Simulation summary

compound	space group	method	result
AgI (silver(I) iodide)	No. 8	r²SCAN	unit cell volume (Z = 6) 385.0 Å³
RbFeScS3	Cmcm	r²SCAN	unit cell volume (24 atoms) 565.4 Å³; volume per atom 23.56 Å³
Fe₂Co₃Ag₃	No. 47	GGA-PBE	unit cell volume 110.2 Å³; number of formula units Z 1; volume per atom 13.78 Å³
La₂PbBr	No. 166	GGA-PBE	unit cell volume (hexagonal axes, 12 atoms) 402.2 Å³
tetragonal rutile vanadium dioxide	-	r²SCAN	unit cell volume (Z = 2) 58.32 Å³
Nb₄Cu₃Rh	No. 47	r²SCAN	unit cell volume 119.7 Å³; number of atoms in the cell 8
TaRuNiPt	Pmmm	r²SCAN	unit cell volume (4 atoms) 56.39 Å³
Ga₄AlP₂Sb₃	No. 160	r²SCAN	unit cell volume (hexagonal axes) 759.4 Å³; number of formula units Z 3
cubic sodium tetraselenophosphate	No. 217	LDA	unit cell volume (Z = 2) 358.4 Å³; volume per atom 22.40 Å³
Ca₅Ga₄Sn	No. 123	LDA	unit cell volume 231.0 Å³; number of formula units Z 1
layered LiTiO2	R-3m	r²SCAN	unit cell volume (hexagonal axes) 109.6 Å³; number of atoms in the cell 12; volume per atom 9.130 Å³
ScBN₂	No. 187	LDA	unit cell volume (4 atoms) 41.61 Å³